When LaRuGe₃(101) (space group I4mm, No. 107) (top layer La, then Ge) is calculated with r²SCAN, the work function is 2.50 eV.
We ran r2SCAN + SOC on electrons in YCuSnS3 (space group P21/m) and found that its Seebeck coefficient at 900 K (doping 1e+18 per cm³) is -688 μV/K, its Seebeck coefficient at 900 K (doping 1e+19 per cm³) is -490 μV/K, its Seebeck coefficient at 900 K (doping 1e+20 per cm³) is -295 μV/K and its Seebeck coefficient at 900 K (doping 1e+21 per cm³) is -119 μV/K.
We ran r²SCAN on Ta₂MoGa(110) (space group P4/mmm, No. 123) (9.4 Å thick layer) and found that its calculated band gap is 0.00 eV.
We ran r²SCAN on TaVWMo₃ (space group P2₁/m, No. 11) and found that its absorption of a small sphere in water (400 to 700 nm) is 11 μm²/μm³ and its absorption of a small sphere in water (700 to 1350 nm) is 3.9 μm²/μm³.
We ran r²SCAN on Ti2VMo (space group F-43m) and found that its site moments (V) is 1.32 μB and its site moments (Mo) is -0.55 μB.
We ran HSE06 on Dy₃Ga₅O₁₂ garnet (remark: 4f levels left out) and found that its calculated band gap is 5.29 eV.
When electrons as charge carriers in ThB₂O₅ (space group C2/c, No. 15) is calculated with r2SCAN + SOC (remark: The electrons are so heavy that they may hop rather than move in bands, which the calculation assumes), the Seebeck coefficient at 300 K (doping 1e+18 per cm³) is -801 μV/K, the Seebeck coefficient at 300 K (doping 1e+19 per cm³) is -603 μV/K, the Seebeck coefficient at 300 K (doping 1e+20 per cm³) is -405 μV/K and the Seebeck coefficient at 300 K (doping 1e+21 per cm³) is -206 μV/K.
When LiAlAs2O7 (space group C2) is calculated with r²SCAN, the volume is 10.8 Å³/atom.
We ran an optimally tuned hybrid (PBE-based, with a spin-orbit correction) on GaTaO₄ (space group Pnc2, No. 30) and found that its calculated excess of the least direct gap over the band gap, by the optimally tuned hybrid is 0.17 eV.
We ran r2SCAN+D3(BJ) on Cd₃InAlS₆ (space group R3m, No. 160) (keeping the Zn₃InAlS₆ lattice) and found that its lowest optical phonon at the zone centre (negative if imaginary) is -38.01 cm⁻¹.
When Mn incorporated on the Mg sublattice in Mg₂TeS (space group P3m1, No. 156) (1b site (1/3, 2/3, 0.44)) is calculated with r2SCAN+rVV10 with HSE06 band edges, the unpaired electrons (charge +1) is 4 and the unpaired electrons (charge 0) is 5.
We ran r²SCAN on Ti4SnN2Se (space group P-6m2) and found that its field gradient Vzz (Se) is 7.58 ×10²¹ V/m² and its field gradient's asymmetry (Se) is 0.00.
When Fe₁₃O₁₄ (space group R3̄, No. 148) is calculated with r2SCAN+U, the net moment is 0.15 μB/atom.
When NaRhO₂ (0001) (R3̄m) on CuGaSe₂ (101) (I4̄2d) is calculated with r2SCAN+rVV10, the work of separation is 0.587 J/m², the shortest distance across is 2.87 Å and the interface dipole is -2.59 eV.
When Si on V's site in SrV2O6 (space group C2/m) is calculated with HSE06 (remark: The perfect crystal gains by a distortion that a defect or a carrier set off in another calculation, so it is probably unstable at 0 K, and these numbers are for the undistorted form), the transition level above valence band (+2/+1) is 0.68 eV, the transition level below conduction band (+2/+1) is 3.32 eV, the transition level above valence band (+1/-1) is 1.80 eV and the transition level below conduction band (+1/-1) is 2.19 eV.
When SrLaPt₂Ga₂ (space group P3̄m1, No. 164) is calculated with r²SCAN, the shear modulus is 22.1 GPa, the Young's modulus is 60.4 GPa, the Poisson ratio is 0.37, the density is 8.90 g/cm³, the hydrostatic bulk modulus is 69.0 GPa and the universal anisotropy index is 0.43.
When RbCrCl₃ (space group C2/c, No. 15) is calculated with r2SCAN+U+rVV10 shifted to the HSE06 gap, the refractive index at 589 nm (along b) is 1.72, the refractive index at 589 nm (at 25° from a) is 1.72 and the refractive index at 589 nm (at 22° from c) is 1.77.
We ran r²SCAN on Sc4Mg3Ga (space group P4/mmm) and found that its nearest neighbours (Sc–Ga) is 2.93 Å and its nearest neighbours (Sc–Mg) is 3.08 Å.
When Co₂ZnGe₂ (space group Pmma, No. 51) is calculated with r²SCAN, the nearest neighbours (Co–Ge) is 2.35 Å and the nearest neighbours (Zn–Zn) is 2.50 Å.
When vanadium incorporated on the Zr sublattice in GdFeO3-type BaZrS₃ (under the most favorable growth conditions for the defect) is calculated with r2SCAN+rVV10 with HSE06 band edges, the formation energy with Fermi level at valence band top (charge +1) is 0.00 eV, the formation energy with Fermi level at valence band top (charge 0) is 0.86 eV, the formation energy with Fermi level at valence band top (charge -1) is 1.85 eV and the formation energy with Fermi level at valence band top (charge -2) is 3.35 eV.
We ran r²SCAN on SrZrPd₆ (space group P4/mmm, No. 123) and found that its quadrupole coupling size (Zr) is 1.33 MHz and its highest NQR line (Zr) is 0.399 MHz.
We ran r²SCAN on Sc₈Ag₂Zn (space group C2/m, No. 12) and found that its interband ε2 (0.5 eV) is 63, its interband ε2 (0.75 eV) is 46, its interband ε2 (1 eV) is 40, its interband ε2 (1.25 eV) is 30, its interband ε2 (1.5 eV) is 23 and its interband ε2 (2 eV) is 15.
When V₄WOs (space group Cmmm, No. 65) is calculated with PET-OMat-S (machine-learned potential), the shear modulus (Hill average) is 96.41 GPa, the Young's modulus (Hill average) is 254.2 GPa, the Poisson's ratio (Hill average) is 0.318, the longitudinal speed of sound in a polycrystal is 5.606 km/s, the transverse speed of sound in a polycrystal is 2.893 km/s and the elastic Debye temperature is 401.3 K.
When TiAl₃ (001) (I4/mmm) on Ni₃Sn₄ (001) (C2/m) is calculated with r2SCAN+rVV10, the work of separation is 2.81 J/m², the shortest distance across is 2.34 Å and the contact potential is -0.09 eV.
When LaFeSiN (space group P4/nmm, No. 129) is calculated with r²SCAN, the elastic constant (C11) is 188 GPa, the elastic constant (C12) is 116 GPa, the elastic constant (C13) is 87.5 GPa, the elastic constant (C33) is 287 GPa, the elastic constant (C44) is 76.3 GPa and the elastic constant (C66) is 84.5 GPa.
We ran r²SCAN on TiMn₂Rh (space group I4/mmm, No. 139) and found that its net moment is 0.00 μB/atom.
We ran r2SCAN+rVV10 on Ca₂MgSn₃Te₆ (space group C2/m, No. 12) and found that its mean electron mass is 0.48 m_e.
When a neutral missing Rh atom in Ag₂RhF₆ (space group P4₂/mnm, No. 136) (in the rhodium-rich limit) is calculated with r²SCAN, the unrelaxed formation energy is 8.59 eV and the change of net moment is -1 μB.
We ran vdW-DF-cx on ScCo₂Ga₃ (space group Cmcm, No. 63) and found that its volume is 14.5 Å³/atom.
We ran r²SCAN on Ca₃In₂Si₄ (space group C2/m, No. 12) and found that its field gradient Vzz (In) is 9.71 ×10²¹ V/m², its field gradient's asymmetry (In) is 0.50, its quadrupole coupling size (In) is 181 MHz and its highest NQR line (In) is 29.6 MHz.
When Ni₂MnO₂(BO₃) (space group Pbam, No. 55) is calculated with r2SCAN+U, the net moment is 0.00 μB/atom.
We ran HSE06 on O incorporated on the P sublattice neighboring Be incorporated on the In sublattice in InP and found that its binding energy (positive if they attract) (Fermi level at the valence band's top) is 1.36 eV, its binding energy (positive if they attract) (Fermi level at mid-gap) is 0.75 eV, its binding energy (positive if they attract) (Fermi level at the conduction band's bottom) is 0.54 eV and its binding energy (positive if they attract) (between neutral defects) is 1.89 eV.